Calculated properties

| crystal | space group | functional | result |
|---|---|---|---|
| W4MoN5 | P-6m2 | PET-OMat-S (machine-learned potential) | volume of the conventional unit cell 103.3 Å³; number of formula units Z 1 |
| LiAgO | I4/mmm | GGA-PBE | cell volume (24 atoms) 328.4 Å³; volume per atom 13.69 Å³ |
| Ga5Al2P2As5 | R3m | GGA-PBEsol | volume of the conventional unit cell (hexagonal axes, 42 atoms) 923.6 Å³; volume per atom 21.99 Å³ |
| IrWO5 | I4mm | OFR2 | unit cell volume (14 atoms) 247.8 Å³ |
| Mo3S4Se2 | Cm | r²SCAN+D3(BJ) | volume of the unit cell (18 atoms) 336.1 Å³ |
| LiLuTe2 | P-3m1 | LDA | cell volume V 101.1 Å³; number of formula units Z 1; volume per atom 25.28 Å³ |
| silicon carbide | Cm | GGA-PBEsol | volume of the conventional unit cell 176.9 Å³; number of formula units Z 8 |
| Rb2AuBr4 | P4/mmm | vdW-DF3-opt1 | unit cell volume (Z = 1) 246.5 Å³ |
| antifluorite diiridium phosphide | - | LDA | conventional cell volume 167.6 Å³; number of atoms in the cell 12; volume per atom 13.97 Å³ |
| NbOI2 | C2/m | MACE-MPA-0+D3(BJ) (machine-learned potential) | volume of the conventional unit cell (Z = 4) 441.3 Å³ |
| SrTh2B2O8 | R-3m | r²SCAN+rVV10 | unit cell volume (hexagonal axes, 39 atoms) 427.0 Å³; volume per atom 10.95 Å³ |
| LaAlPb2 | P-3m1 | SevenNet-0 (machine-learned potential) | unit-cell volume 243.0 Å³; number of formula units Z 2 |
| GdAl12Pb16 | I-43m | PBE+U | cell volume (Z = 2) 1530 Å³ |
| diamond-cubic germanium | Fd-3m | GFN1-xTB (tight binding) | unit cell volume (8 atoms) 195.0 Å³; volume per atom 24.38 Å³ |
| titanium diselenide | C2/m | r²SCAN | volume of the unit cell (Z = 8) 615.8 Å³ |
| KMo3Se3 | P63/m | r²SCAN | conventional cell volume (14 atoms) 328.4 Å³; volume per atom 23.46 Å³ |
| C5Si7 | Cm | GGA-PBEsol | volume of the conventional unit cell (24 atoms) 298.1 Å³ |
| Ca6SiGe5 | C2 | GGA-PBEsol | unit cell volume 572.5 Å³; number of atoms in the cell 24; volume per atom 23.85 Å³ |
| Rb2KP | Cmcm | GGA-PBEsol | unit cell volume (16 atoms) 596.3 Å³ |
| ZrRhNiIn | F-43m | r²SCAN-L | cell volume (16 atoms) 265.0 Å³; volume per atom 16.56 Å³ |
| Cu2ZnSiSe2S2 | C2 | HSE06 | unit cell volume (16 atoms) 318.1 Å³; volume per atom 19.88 Å³ |
| P-phase NaNbO3 | Pbcm | GGA-PBE | volume of the unit cell 490.4 Å³; number of atoms in the cell 40; volume per atom 12.26 Å³ |
| Ta3V2N5 | P-6m2 | SevenNet-0 (machine-learned potential) | unit cell volume (10 atoms) 102.0 Å³; volume per atom 10.20 Å³ |
| KScPb2O6 | Amm2 | r²SCAN | unit cell volume (20 atoms) 305.6 Å³; volume per atom 15.28 Å³ |
| LiTi2Cl6 | C2/m | r²SCAN+U | unit-cell volume (18 atoms) 414.7 Å³; volume per atom 23.04 Å³ |
| SiTe2 | P21/c | r²SCAN+D3(BJ) | unit-cell volume 404.3 Å³; number of atoms in the cell 12 |
| Sn3MoO6 | P6322 | r²SCAN+rVV10 | unit cell volume 327.4 Å³; number of formula units Z 2; volume per atom 16.37 Å³ |
| Hg3Zn2S5 | R3m | Stillinger-Weber (force field) | unit cell volume (hexagonal axes, 30 atoms) 685.6 Å³; volume per atom 22.85 Å³ |
| Ca2TaTe4 | P1 | r²SCAN | volume of the conventional unit cell 2415 Å³; number of formula units Z 11 |
| In2O3 | Pbcn | r²SCAN | volume of the unit cell (20 atoms) 246.8 Å³ |
| rocksalt tin monosulfide | Fm-3m | MACE-MPA-0 (machine-learned potential) | cell volume V (8 atoms) 201.1 Å³ |
| rocksalt cadmium sulphide | Fm-3m | GGA-PBE | unit-cell volume (Z = 4) 165.3 Å³; volume per atom 20.66 Å³ |